We ran r2SCAN+rVV10 on GaSe on TeO2 and found that its interlayer binding energy is 13.5 meV Å⁻², its d_int is 3.18 Å and its interface dipole is 0.0287 eV.
When Y6SiSe3S2 in C2/m, #12 is calculated with DFT-r2SCAN, the C44 is 68.4 GPa, the C55 is 68.6 GPa, the C66 is 52.3 GPa, the C15 is -23.8 GPa, the C25 is 23.5 GPa and the C35 is 0.2 GPa.
We ran r2SCAN+U on SrV3O7 in Pnma, #62 (at a temperature of 300 K) and found that its median speed of heat-carrying phonons along the highest-κ direction is 2.4 km/s and its median relaxation time τ of the heat carriers in the direction of maximum thermal conductivity is 5.7 ps.
When non-crystalline cobalt-iron-yttrium (59 at.% Co, 28 at.% Fe and 13 at.% Y) is calculated with DFT-r2SCAN (remark: a learned potential made the glass; this method failed its lab check), the κ_L(300 K) is 0.78 W/m-K.
We ran r2SCAN+rVV10 on Pt2Te3 in R-3m, #166 and found that its E_f is -0.41 eV atom⁻¹.
We ran r2SCAN+rVV10 on CuNbCO5 in P21/c, #14 and found that its E_f is -1.83 eV atom⁻¹.
When a Li atom occupying a Zn lattice site in ZnAlON in Pmc21, #26 is calculated with r2SCAN with HSE06 band edges (remark: further charges may be stable), the number of unpaired spins in charge state 0 is 1 and the number of unpaired spins in charge state -1 is 0.00.
We ran DFT-HSE06 on Bi at a substitutional site complexed with B at a substitutional site in diamond cubic elemental silicon and found that its binding energy E_b (positive means attraction) for Fermi level at the valence band maximum is 0.60 eV, its binding energy E_b (positive means attraction) for Fermi level in the middle of the gap is 0.60 eV, its binding energy E_b (positive means attraction) for Fermi level at the conduction band minimum is 0.56 eV and its binding energy E_b (positive means attraction) for neutral pair from neutral constituents is 1.70 eV.
When Sr3Ga2P4 in C2/c, #15 is calculated with r2SCAN shifted to the HSE06 gap, the n_∞ is 2.86, the electronic dielectric constant is 8.16, the real refractive index (589 nm) is 3.28, the optical birefringence (λ → ∞) is 0.167, the optical birefringence at 589 nm is 0.261 and the direct absorption edge (α = 1 μm⁻¹) is 2.31 eV.
We ran DFT-r2SCAN on CoSn in Pnma (remark: With all its spins parallel, the crystal lies 54 meV per spin above this order in r2SCAN, which is far less than in the model. So its spins don't follow the model, and none of these values can be relied on) and found that its Néel temperature is 594 K, its MFA critical temperature T_c is 782 K, its Curie–Weiss temperature is -240 K, its magnon band width is 507 meV, its fastest spin-wave speed is 130 km/s and its minimum spin-wave velocity is 69 km/s.
We ran r2SCAN+rVV10 on a (2-1-14)-oriented CsMo3Cl7 surface in P-31c, #163 and found that its surface ionisation energy is 6.43 eV.
When Ti5VSb2 in P-4m2 is calculated with DFT-r2SCAN, the largest local spin moment inside an integration sphere is 1.70 Bohr magnetons.
When AlTe (aluminium monotelluride) in C2/m, #12 is calculated with r2SCAN+rVV10, the average Bader charge of Te is -1.34 e.
Experiment gives ZnS (F-43m) a band gap of 3.6 eV (sphalerite, at Γ) and a density of 4.09 g/cm³ (sphalerite). When zinc-blende ZnS in F-43m is calculated with HSEsol, the calculated minimum vertical gap between the valence and conduction bands is 3.29 eV, the calculated density is 4.19 g/cc and the E_hull (compound itself excluded from the hull) is -574 meV/atom.
When a neutral H interstitial in Ni6InSb in P-6m2 (24-atom cell, from the pure elements) is calculated with r2SCAN+rVV10, the E_form is -0.29 eV.
When K5U2Cl12 in C2/m, #12 is calculated with r2SCAN+U, the electronic density of states at the Fermi level N(E_F) is 0.58 per eV per atom.
We ran DFT-r2SCAN on Zr2TiNi3PdAs4 in Pm and found that its K_0 is 142 GPa.
When Na4GaI2Cl3 in Cm, #8 is calculated with PET-MAD-S 1.6 (machine-learned potential), the E_f is -1.60 eV atom⁻¹.
We ran DFT-r2SCAN on Hf6RuSi2 in P-62m, #189 and found that its volume-normalised absorption cross-section of a small spherical particle in water over 400–700 nm is 14 μm²/μm³ and its volume-normalised absorption cross-section of a small spherical particle in water over 700–1350 nm is 4.9 μm²/μm³.
We ran DFT-r2SCAN on La2InAl2 in P4/mbm, #127 and found that its 450 nm reflectance is 58 %, its 550 nm reflectance is 59 %, its 633 nm reflectance is 61 % and its 650 nm reflectance is 61 %.
We ran DFT-r2SCAN on Ca2LaBiO6 in R-3 and found that its B is 112 GPa.
When holes in YCu2ScO4 in P-3m1 is calculated with r2SCAN+SOC, the 300 K Seebeck coefficient when doped to 1e+18 carriers per cubic centimeter is 828 uV/K, the 300 K Seebeck coefficient when doped to 1e+19 carriers per cubic centimeter is 629 uV/K, the 300 K Seebeck coefficient when doped to 1e+20 carriers per cubic centimeter is 430 uV/K and the 300 K Seebeck coefficient when doped to 1e+21 carriers per cubic centimeter is 230 uV/K.
We ran r2SCAN+rVV10 on C8H12BrNO3 in P1 and found that its average Bader volume per C atom is 7.8 Å3, its average Bader volume per H atom is 6.3 Å3, its average Bader volume per O atom is 14.8 Å3, its average Bader volume per N atom is 9.4 Å3 and its average Bader volume per Br atom is 35.0 Å3.
We ran r2SCAN+rVV10 on NiPt5Se12 in C2/m, #12 and found that its electronic density of states at the Fermi level N(E_F) is 0.11 per eV per atom.